{"compound": "amorphous Hf1O1.22N0.52 on monolayer WS2", "method": "r2SCAN with hybrid band edges", "remark": "a learned potential made the glass; this method failed its lab check", "conduction band offset (barrier for electrons) [eV]": 1.545, "valence band offset (barrier for holes) [eV]": 0.674}
{"compound": "film of WN on GaAs(100)", "observed": "WN on GaAs: Schottky barrier for electrons 0.84 eV (reactively sputtered WNx contact)", "method": "r2SCAN with HSE06 band edges", "remark": "this method failed its lab check", "Schottky barrier to the conduction band [eV]": 0.38, "Schottky barrier to the valence band [eV]": 0.85}
{"compound": "MoSi2N4 monolayer in contact with 1T-TaSe2", "method": "r2SCAN+rVV10 with HSE06 band edges", "remark": "this method failed a lab check: a barrier's change between two contacts, against spectra", "Schottky barrier to the conduction band [eV]": 1.379, "Schottky barrier to the valence band [eV]": 0.998}
{"compound": "WSe2 monolayer in contact with Cr(100)", "method": "r2SCAN+rVV10 with HSE06 band edges", "remark": "this method failed a lab check: a barrier's change between two contacts, against spectra", "Schottky barrier to the conduction band [eV]": 0.662, "Schottky barrier to the valence band [eV]": 1.09}